formula  case  functional  remark  result
amorphous Si2N2O  interstitial F, mean over sites, Fermi level at the valence band's top, against F2 molecules  HSE  this method failed its lab check in oxides; a learned potential made the glass; the carrier often lies away from the defect  ΔEf (charge state 0) -2.10 eV
melt-quenched amorphous N-Si (42.9 at.% Si, balance N)  substitutional vanadium impurity at the Si site, mean over sites, Fermi level at the valence band's top, against bcc V and Si  r²SCAN  the same calculation in HSE06 failed its lab check in oxides; a learned potential made the glass  ΔEf (charge state +1) 0.62 eV; ΔEf (charge state 0) 1.19 eV; ΔEf (charge state -1) 2.93 eV; ΔEf (charge state -2) 5.58 eV
amorphous InGaZnO4  C on O's site, mean over sites, Fermi level at the valence band's top, against graphite and O2 molecules  r²SCAN  the same calculation in HSE06 failed its lab check; a learned potential made the glass  ΔEf (charge state +2) 2.88 eV; ΔEf (charge state +1) 4.62 eV; ΔEf (charge state 0) 6.62 eV; ΔEf (charge state -1) 8.47 eV; ΔEf (charge state -2) 10.35 eV
amorphous Y2O3  Ge on Y's site, mean over sites, Fermi level at the valence band's top, against Ge and hcp Y  r²SCAN  the same calculation in HSE06 failed its lab check; a learned potential made the glass  ΔEf (charge state +1) 3.57 eV; ΔEf (charge state 0) 6.60 eV; ΔEf (charge state -1) 8.13 eV